Calculated properties

| Compound | Symmetry | System | Theory | Result |
|---|---|---|---|---|
| orthorhombic B19 titanium nickelide | - | - | MACE-MPA-0 (machine-learned potential) | lowest zone-centre optic mode frequency (negative when imaginary) 108.2 cm⁻¹ |
| rhombohedral EuC<sub>2</sub>O<sub>2</sub>N<sub>2</sub> | #161 | - | r2SCAN | O 2p orbital occupancy per atom 4.5; DOS-weighted average of E − E<sub>VBM</sub> over occupied O 2p states -6.69 eV; N 2p orbital occupancy per atom 3.0; DOS-weighted average of E − E<sub>VBM</sub> over occupied N 2p states -5.79 eV |
| AlTaO4 | C2/m | at 300 K | r2SCAN | median mean free path of heat carriers 100 nm; κ-weighted median phonon speed 3.3 km/s; median lifetime of the phonons responsible for heat conduction 25 ps |
| hexagonal AlCu | #191 | -1.2% [1-100] uniaxial strain | HSEsol | lowest zone-centre optic mode frequency (negative when imaginary) 63.58 cm⁻¹ |
| hexagonal CaCuAs | #194 | - | r2SCAN | 1D u<sub>rms</sub>(Ca) at 0 K 0.052 Å; 1D u<sub>rms</sub>(Cu) at 0 K 0.047 Å; 1D u<sub>rms</sub>(As) at 0 K 0.042 Å |
| GaN (gallium mononitride) | - | C<sub>N</sub>-Ga<sub>i</sub> | r2SCAN | ε(+2/0) − E<sub>v</sub> 1.88 eV |
| tetragonal Rb<sub>2</sub>AsCl<sub>5</sub> | #107 | - | PBEsol | elastic constant C<sub>33</sub> 19.55 GPa; elastic constant C<sub>44</sub> 7.83 GPa; ν<sub>VRH</sub> 0.257; longitudinal sound velocity v<sub>l</sub> (polycrystalline) 2.704 km/s; polycrystalline transverse sound velocity 1.545 km/s; elastic Debye temperature θ<sub>D</sub> 163.5 K |
| fcc aluminum(111) covered by fluorite-type praseodymium dihydride (111) | - | - | r2SCAN+rVV10 | work of separation 1.43 J/m^2; shortest interatomic distance across the interface 1.89 Å; contact potential -1.14 eV |
| RbLiZrTe3 | P21/m | - | r2SCAN+rVV10 | CBM effective mass 0.79 m_e |
| tetragonal LuNbOs<sub>2</sub> | #123 | - | r2SCAN | principal EFG component V<sub>zz</sub> at the Lu site -1.82 ×10²¹ V/m²; EFG asymmetry parameter η at the Lu site 0.00; Lu NQCC (absolute value) 154 MHz; highest pure quadrupole resonance frequency of lutetium 32.9 MHz; principal EFG component V<sub>zz</sub> at the Nb site -1.15 ×10²¹ V/m²; EFG asymmetry parameter η at the Nb site 0.00 |
| monoclinic AgVTeO<sub>5</sub> | #14 | - | r2SCAN | elastic constant C<sub>46</sub> 1.6 GPa |
| CsCuPuCl6 | C2 | - | r2SCAN+U+rVV10 | Bader partial charge averaged over Cs sites 0.89 e; Bader partial charge averaged over Cu sites 0.66 e; Bader partial charge averaged over Pu sites 2.23 e; Bader partial charge averaged over Cl sites -0.63 e |